Al8Fe2Cr2Y (Fmmm, no. 69) was studied in r²SCAN, where its volume of the conventional unit cell (Z = 4) equals 801.8 Å³ and its volume per atom equals 15.42 Å³.
La4O4Se3 (Amm2, no. 38) was studied in r²SCAN, where its volume of the conventional unit cell equals 465.5 Å³, its number of formula units Z equals 2 and its volume per atom equals 21.16 Å³.
Within HSE06, PdCeBa2O6 (Fm-3m, no. 225) is found to have a volume of the conventional unit cell of 584.4 Å³ and a number of atoms in the cell of 40.
NiPt2W (I4/mmm, no. 139) was studied in EAM (force field), where its volume of the conventional unit cell (Z = 2) equals 116.0 Å³ and its volume per atom equals 14.50 Å³.
Sn2RhCr (P-3m1, no. 164) was studied in r²SCAN, where its volume of the conventional unit cell equals 82.28 Å³ and its number of atoms in the cell equals 4.
Within PBE, Sr2RuSnO6 (P4/mcc) is found to have a volume of the conventional unit cell of 263.1 Å³ and a number of atoms in the cell of 20.
KSbF6 (Fm-3m) was studied in r²SCAN, where its volume of the conventional unit cell equals 741.8 Å³, its number of atoms in the cell equals 32 and its volume per atom equals 23.18 Å³.
Ta6PdPt (Pm-3) was studied in EAM (force field), where its volume of the conventional unit cell equals 145.9 Å³, its number of formula units Z equals 1 and its volume per atom equals 18.24 Å³.
Within PET-MAD-S 1.6 (machine-learned potential), CdHg3STe3 (R3m) is found to have a volume of the conventional unit cell (hexagonal axes, 24 atoms) of 790.0 Å³.
Au3MgLi2 (P4/mmm, no. 123) was studied in r²SCAN, where its volume of the conventional unit cell (6 atoms) equals 94.20 Å³.
GeSiC (P3m1) was studied in r²SCAN+SOC, where its volume of the conventional unit cell (6 atoms) equals 84.08 Å³.
strontium disilicide (R-3m, no. 166) was studied in PET-OMAD-S (machine-learned potential), where its volume of the conventional unit cell (hexagonal axes, Z = 3) equals 217.8 Å³.
Within r²SCAN+rVV10, C28H26N4O6 (P-1, no. 2) is found to have a volume of the conventional unit cell of 633.6 Å³, a number of atoms in the cell of 64 and a volume per atom of 9.900 Å³.
spinel zinc manganite was studied in revPBE+D3, where its volume of the conventional unit cell (28 atoms) equals 306.3 Å³.
Within r²SCAN, Sc3Ni2IrAl3 (P-62m) is found to have a volume of the conventional unit cell of 148.0 Å³ and a number of formula units Z of 1.
Na3LiRe4O16 (P2/m) was studied in HSE06, where its volume of the conventional unit cell equals 396.5 Å³ and its number of atoms in the cell equals 24.
Within N12, AlPd2Ba (Pmmn, no. 59) is found to have a volume of the conventional unit cell (Z = 2) of 185.0 Å³.
V3WC4 (P-6m2, no. 187) was studied in PET-OMAD-S (machine-learned potential), where its volume of the conventional unit cell (8 atoms) equals 74.29 Å³ and its volume per atom equals 9.287 Å³.
TaTi3C4 (I4/mmm, no. 139) was studied in r²SCAN, where its volume of the conventional unit cell (Z = 4) equals 332.8 Å³.
Within EAM (force field), CoAg (R-3m, no. 166) is found to have a volume of the conventional unit cell (hexagonal axes) of 85.78 Å³, a number of formula units Z of 3 and a volume per atom of 14.30 Å³.
GaAuV2 (P4/nmm, no. 129) was studied in r²SCAN, where its volume of the conventional unit cell (Z = 2) equals 122.5 Å³.
AgAuCuSbSe4 (P222) was studied in PET-MAD-S 1.6 (machine-learned potential), where its volume of the conventional unit cell equals 187.8 Å³, its number of atoms in the cell equals 8 and its volume per atom equals 23.48 Å³.
Within r²SCAN+D3(BJ), HfSSe (C2/m, no. 12) is found to have a volume of the conventional unit cell (Z = 4) of 285.7 Å³.
ordered SnS0.6Se0.4 (Immm, no. 71) was studied in PBEsol, where its volume of the conventional unit cell equals 493.8 Å³, its number of atoms in the cell equals 20 and its volume per atom equals 24.69 Å³.
Al2Co2Cs4O9 (P-3, no. 147) was studied in r²SCAN+U, where its volume of the conventional unit cell equals 348.7 Å³ and its number of formula units Z equals 1.
cesium-I was studied in AM05, where its volume of the conventional unit cell (2 atoms) equals 235.7 Å³ and its volume per atom equals 117.9 Å³.
Li2ZnGe2O6 (P2) was studied in MACE-MPA-0 (machine-learned potential), where its volume of the conventional unit cell equals 160.3 Å³ and its number of formula units Z equals 1.
Within rVV10, Ni3Pd2CrP3 (Amm2, no. 38) is found to have a volume of the conventional unit cell of 227.2 Å³ and a number of atoms in the cell of 18.
AlZnLa (C2/m, no. 12) was studied in BEEF-vdW, where its volume of the conventional unit cell (12 atoms) equals 282.3 Å³.
Bi4Te5S (R-3m) was studied in r²SCAN+rVV10, where its volume of the conventional unit cell (hexagonal axes, 30 atoms) equals 1003 Å³ and its volume per atom equals 33.44 Å³.
MgFr2S2 (Ibam, no. 72) was studied in r²SCAN, where its volume of the conventional unit cell equals 703.9 Å³ and its number of formula units Z equals 4.
Within r²SCAN+rVV10, MgBa2Cl6 (I4/mmm, no. 139) is found to have a volume of the conventional unit cell (18 atoms) of 466.6 Å³.